Calculated properties

1. Pb7S2Se2Te3 in C2/m: PET-OMAD-S (machine-learned potential) unit cell volume (28 atoms) 832.0 Å³
2. tetragonal SrRuO3 in I4/mcm: GGA-PBE unit cell volume 248.7 Å³, number of formula units Z 4
3. HfAu3 in Pmmn: r²SCAN unit cell volume (Z = 2) 143.7 Å³
4. ordered TaSi0.5Ge0.5 in Cmmm: r2SCAN-L unit cell volume (8 atoms) 130.5 Å³
5. h-BN in P63/mmc: r2SCAN+rVV10 unit cell volume (Z = 2) 35.64 Å³, volume per atom 8.910 Å³
6. LiBeSb in F-43m: r²SCAN unit cell volume 203.8 Å³, number of atoms in the cell 12
7. ordered SrTe0.75S0.25 in Pm-3m: PET-OMAD-S (machine-learned potential) unit cell volume (8 atoms) 270.8 Å³
8. CdC10N2H8Br2 in Cmmm: r2SCAN+rVV10 unit cell volume (Z = 2) 563.0 Å³, volume per atom 12.24 Å³
9. Au3Sn6BiSb2 in C2/m: PET-OMat-S (machine-learned potential) unit cell volume 644.5 Å³, number of atoms in the cell 24
10. α-cristobalite GeO2 in P4_12_12: DFT-LDA unit cell volume 164.5 Å³, number of formula units Z 4
11. InAlGaN3 in Cm: DFT-LDA unit cell volume 290.5 Å³, number of formula units Z 4
12. Si7C in P-43m: GFN1-xTB (tight binding) unit cell volume (Z = 1) 151.1 Å³
13. HfSnS4 in P-3m1: DFT-LDA unit cell volume (6 atoms) 127.3 Å³
14. Cs3ScF6 in Fm-3m: GGA-PBEsol unit cell volume 877.0 Å³, number of formula units Z 4
15. GeSbTe3 in P21/m: rVV10 unit cell volume (Z = 2) 319.3 Å³
16. PbAl3Te4 in P-3m1: r2SCAN+rVV10 unit cell volume (Z = 2) 529.1 Å³
17. KIn3Cr2VCl12 in P1: r²SCAN unit cell volume 461.5 Å³, number of formula units Z 1
18. Ba3SiO in Pnma: r²SCAN unit cell volume (20 atoms) 618.2 Å³
19. ordered FeTe0.5Se0.5 in P4mm: rVV10 (remark: not the ground state) unit cell volume (4 atoms) 82.18 Å³, volume per atom 20.55 Å³
20. Mg2Zn3Te5 in I-4m2: DFT-LDA unit cell volume 578.9 Å³, number of formula units Z 2, volume per atom 28.95 Å³
21. PbO in Fm-3m: DFT-LDA unit cell volume (Z = 4) 135.0 Å³
22. Y8Sc18SnN27 in P-3m1: r2SCANh unit cell volume (54 atoms) 663.7 Å³, volume per atom 12.29 Å³
23. Ti7Nb6 in R-3m: r²SCAN unit cell volume (hexagonal axes, Z = 3) 704.4 Å³, volume per atom 18.06 Å³
24. Li2AgCuTe2 in Pmc21: r2SCAN+rVV10 unit cell volume 245.2 Å³, number of atoms in the cell 12
25. Li3Br2Cl in P-3m1: r²SCAN unit cell volume (6 atoms) 115.7 Å³
26. Ni3Sn4 in C2/m: r²SCAN unit cell volume 248.2 Å³, number of formula units Z 2, volume per atom 17.73 Å³
27. Mg2Fe3Ni9P7 in P2_1/m: r²SCAN unit cell volume 498.5 Å³, number of formula units Z 2
28. SrPtCuGa5 in Imm2: r²SCAN unit cell volume 293.3 Å³, number of atoms in the cell 16
29. ordered Sn0.75Ge0.25Te in Pm: rVV10 unit cell volume (8 atoms) 264.8 Å³
30. Ni8Ag2Cu2SnSb3 in I4/mmm: DFT-LDA unit cell volume 426.2 Å³, number of atoms in the cell 32
31. GeVO4 in I4_1md: r2SCAN+U unit cell volume 229.4 Å³, number of formula units Z 4
32. La2VTe5 in P1: r2SCAN+rVV10 unit cell volume (Z = 9) 2159 Å³, volume per atom 29.98 Å³